First-principles data

RbKHgBr₄ [P2₁/m]; r²SCAN+rVV10 shifted to the HSE06 gap; refractive index nb at 589 nm: 1.85; RI at 589 nm (vibration direction 3° from a): 1.86; refractive index at 589 nm nearly normal to the ab plane: 1.87
TlCaMnBr₅ [C2/c]; r²SCAN+U+rVV10 shifted to the HSE06 gap; n at 589 nm along the indicatrix axis 21° from the crystallographic c axis: 1.88; RI at 589 nm (vibration direction 43° from a): 1.92; refractive index nb at 589 nm: 1.92
C20H20I3N4O2Re [P-1]; r²SCAN+rVV10 shifted to the HSE06 gap; RI at 589 nm (vibration direction 40° from a): 1.93; RI at 589 nm (vibration direction 51° from a): 2.00; n at 589 nm along the indicatrix axis 37° from the crystallographic c axis: 2.45
Cs₄PoS [P4/mmm]; r²SCAN+rVV10 shifted to the HSE06 gap; ordinary refractive index at 589 nm: 2.07; index of refraction along c at a wavelength of 589 nm: 2.10
Rb₄Y₃NpS₈ [R3̄m]; r²SCAN+rVV10 shifted to the HSE06 gap; ordinary refractive index at 589 nm: 2.52; index of refraction along c at a wavelength of 589 nm: 2.14
La₂MgZnSe₅ [Cmc2₁]; r²SCAN shifted to the HSE06 gap; a-axis refractive index at 589 nm: 3.03; refractive index nb at 589 nm: 2.99; index of refraction along c at a wavelength of 589 nm: 3.04
MgIn2Se2S2 [R-3m]; r²SCAN+rVV10 shifted to the HSE06 gap; ordinary refractive index at 589 nm: 2.58; index of refraction along c at a wavelength of 589 nm: 2.70
Mg₅O₄(OH)₂ [P3̄m1]; r²SCAN+rVV10 shifted to the HSE06 gap; ordinary refractive index at 589 nm: 1.65; index of refraction along c at a wavelength of 589 nm: 1.67
C₈H₁₂ClN₃O [P1̄]; r²SCAN+rVV10 shifted to the HSE06 gap; refractive index for 589 nm light polarised at an angle of 45° to the b-axis: 1.62; n at 589 nm along the indicatrix axis 47° from the crystallographic c axis: 1.77; n at 589 nm along the indicatrix axis 49° from the crystallographic c axis: 1.93
Ag(NH₃)₂F·2NH₃ [Pnna]; r²SCAN+rVV10 shifted to the HSE06 gap; a-axis refractive index at 589 nm: 1.67; refractive index nb at 589 nm: 1.60; index of refraction along c at a wavelength of 589 nm: 1.61
InTi₂Cl₈ [C2/m]; r²SCAN+U+rVV10 shifted to the HSE06 gap; RI at 589 nm (vibration direction 31° from a): 1.72; refractive index at 589 nm nearly normal to the ac plane: 2.01; n at 589 nm along the indicatrix axis 46° from the crystallographic c axis: 2.09
Tl2(SeH)Cl [P21/m]; r²SCAN+rVV10 shifted to the HSE06 gap; n at 589 nm along the indicatrix axis 4° from the crystallographic c axis: 2.59; refractive index at 589 nm nearly parallel to a*: 2.90; refractive index nb at 589 nm: 2.96
C₃H₁₆N₆O₂S₃ [C2/c]; r²SCAN+rVV10 shifted to the HSE06 gap; RI at 589 nm (vibration direction 33° from a): 1.78; refractive index nb at 589 nm: 1.81; n at 589 nm along the indicatrix axis 31° from the crystallographic c axis: 1.84
LaCeMo2O8 [I-4]; r²SCAN+U shifted to the HSE06 gap; ordinary refractive index at 589 nm: 2.29; index of refraction along c at a wavelength of 589 nm: 2.33
SrCuO2(O2) [P-1]; r²SCAN shifted to the HSE06 gap; n at 589 nm along the indicatrix axis 44° from the crystallographic c axis: 2.15; refractive index at 589 nm nearly normal to the ac plane: 2.31; RI at 589 nm (vibration direction 42° from a): 2.85
NiPt₃Si₈ [Pm3̄m], +2.4% biaxial strain in (110), no Poisson relaxation; DFT-r2SCAN (remark: doubtful); refractive index at a wavelength of 589 nm: 3.646; optical constant k at λ = 589 nm: 1.858
KSrSb [P4/nmm]; r²SCAN+rVV10 shifted to the HSE06 gap; ordinary refractive index at 589 nm: 3.07; index of refraction along c at a wavelength of 589 nm: 3.08